Computed values

ZnS [Cm] by PBEsol => unit cell volume (16 atoms) 307.9 Å³, volume per atom 19.24 Å³
orthorhombic Y2RhPt4Si3 [Ibam] by r2SCAN => unit cell volume 695.2 Å³, number of atoms in the cell 40
orthorhombic MgHF [Cmmm] by HSE06 => unit cell volume (12 atoms) 127.4 Å³
tetragonal TiO2 [P4_2/nmc] by vdW-DF-cx => unit cell volume 58.56 Å³, number of formula units Z 2
cubic Si4Ge3C [P-43m] by RPBE => unit cell volume 149.9 Å³, number of atoms in the cell 8, volume per atom 18.74 Å³
rhombohedral In3Al2P2Sb3 [R3m] by B3LYP => unit cell volume (hexagonal axes) 901.2 Å³, number of formula units Z 3
orthorhombic NbPdSi [Pnma] by r2SCAN+D3(BJ)-ATM => unit cell volume 179.1 Å³, number of formula units Z 4
Sr2Mn2OSe2F2 [I4/mmm] by HISS => unit cell volume 326.6 Å³, number of atoms in the cell 18
delta-AlO(OH) [Pmn2_1] by BLYP => unit cell volume 60.32 Å³, number of formula units Z 2
rocksalt CdSe by PET-MAD-S 1.6 (machine-learned potential) => unit cell volume 183.4 Å³, number of formula units Z 4, volume per atom 22.92 Å³
orthorhombic Ga2AlAs3 [Imm2] by LDA => unit cell volume (Z = 2) 267.0 Å³
tetragonal TiNb2Mo5 [I4/mmm] by r2SCAN => unit cell volume 258.6 Å³, number of formula units Z 2, volume per atom 16.17 Å³
hexagonal RuCu [P-6m2] by r2SCAN => unit cell volume 25.70 Å³, number of formula units Z 1, volume per atom 12.85 Å³
monoclinic InSeH [Pm] by HSE06+D3 => unit cell volume (6 atoms) 151.2 Å³
CaNdNiTaO6 [Pc] by r2SCAN+U => unit cell volume 241.6 Å³, number of atoms in the cell 20, volume per atom 12.08 Å³
monoclinic TlTe2S4 [C2] by r2SCAN+rVV10 => unit cell volume (Z = 4) 811.4 Å³, volume per atom 28.98 Å³
orthorhombic VMo2Mn3C4 [Amm2] by PBE => unit cell volume (20 atoms) 186.4 Å³, volume per atom 9.320 Å³
rhombohedral Cd2Hg2SSe3 [R3m] by PET-MAD-S 1.6 (machine-learned potential) => unit cell volume (hexagonal axes) 681.2 Å³, number of formula units Z 3, volume per atom 28.38 Å³
Sr2Cu3NiAs4 [C222] by PBE => unit cell volume (Z = 2) 381.6 Å³
tetragonal ZrPd6Ga [P4/mmm] by r2SCAN => unit cell volume (Z = 1) 122.7 Å³
tetragonal Pt4AgZnIn2 [P4/mmm] by PBE => unit cell volume 134.5 Å³, number of formula units Z 1
triclinic BaV6O16 [P-1] by r2SCAN+U => unit cell volume (46 atoms) 712.1 Å³, volume per atom 15.48 Å³
cubic Cs2Sn2O3 [I2_13] by PBE => unit cell volume (28 atoms) 768.3 Å³
hercynite (FeAl2O4) by HSE06+D3 (remark: D3 may have made this false) => unit cell volume 527.0 Å³, number of formula units Z 8